Calculated properties

1. Ag<sub>2</sub>MgScF<sub>7</sub> (#44): r2SCAN energy above the convex hull 8 meV per atom, cohesive energy (E<sub>coh</sub>) 4.62 eV atom⁻¹, ρ 4.59 g/cc
2. PmTm<sub>3</sub>S<sub>6</sub> (#11): r2SCAN (remark: 4f levels left out) energy above the convex hull 0.0 meV per atom, ρ 6.16 g/cc
3. UTiCl<sub>6</sub> (#12): r²SCAN+U+rVV10 energy above the convex hull 77 meV per atom, ρ 3.90 g/cc, ΔH<sub>f</sub> (incl. SOC) -2.004 eV atom⁻¹
4. ZnAtO<sub>3</sub>(OH) (#9): r2SCAN energy above the convex hull 56 meV per atom, ρ 5.69 g/cc, ΔH<sub>f</sub> (incl. SOC) -0.743 eV atom⁻¹
5. SrCm<sub>2</sub>O<sub>4</sub> (#63): r2SCAN energy above the convex hull 41 meV per atom, cohesive energy (E<sub>coh</sub>) 6.27 eV atom⁻¹, ρ 9.48 g/cc, total magnetization 0.00 μB per formula unit, ΔH<sub>f</sub> (incl. SOC) -3.295 eV atom⁻¹
6. K<sub>2</sub>MgNiF<sub>6</sub> (#123): r²SCAN+U energy above the convex hull 1 meV per atom, ρ 3.57 g/cc
7. TlCuCdS2 (P2/c): r²SCAN+rVV10 energy above the convex hull 72 meV per atom, cohesive energy (E<sub>coh</sub>) 3.25 eV atom⁻¹, ρ 6.11 g/cc, ΔH<sub>f</sub> (incl. SOC) -0.422 eV atom⁻¹
8. AgCuCl<sub>4</sub> (#15): r²SCAN+rVV10 energy above the convex hull 13 meV per atom, cohesive energy (E<sub>coh</sub>) 2.77 eV atom⁻¹, ρ 3.76 g/cc
9. GaSBr (#31): r²SCAN+rVV10 energy above the convex hull 0.0 meV per atom, cohesive energy (E<sub>coh</sub>) 3.42 eV atom⁻¹, ρ 3.97 g/cc
10. Cu<sub>4</sub>OF<sub>6</sub> (#1): r2SCAN energy above the convex hull 40 meV per atom, cohesive energy (E<sub>coh</sub>) 3.76 eV atom⁻¹, ρ 5.15 g/cc
11. Hg2WBr8 (#2): r²SCAN+rVV10 energy above the convex hull 65 meV per atom, cohesive energy (E<sub>coh</sub>) 2.46 eV atom⁻¹, ρ 6.17 g/cc, ΔH<sub>f</sub> (incl. SOC) -0.475 eV atom⁻¹
12. Ba<sub>4</sub>SrH<sub>10</sub> (#166): r2SCAN energy above the convex hull 46 meV per atom, cohesive energy (E<sub>coh</sub>) 2.82 eV atom⁻¹, ρ 3.53 g/cc
13. Ca<sub>3</sub>CrN<sub>4</sub> (#61): r2SCAN energy above the convex hull 0.0 meV per atom, cohesive energy (E<sub>coh</sub>) 4.79 eV atom⁻¹, ρ 3.24 g/cc
14. C<sub>15</sub>H<sub>17</sub>Cl<sub>2</sub>NO (#9): r²SCAN+rVV10 energy above the convex hull 247 meV per atom, cohesive energy (E<sub>coh</sub>) 4.70 eV atom⁻¹, ρ 1.49 g/cc
15. RbMnCrF<sub>6</sub> (#149): r²SCAN+U energy above the convex hull 8 meV per atom, ρ 3.31 g/cc; vs experimental value: RbMnCrF6 (cubic, Fd-3m): density 3.768 g/cm³ (X-ray density)
16. C12H16Br2O2 (P-1): r²SCAN+rVV10 energy above the convex hull 165 meV per atom, cohesive energy (E<sub>coh</sub>) 4.52 eV atom⁻¹, ρ 1.89 g/cc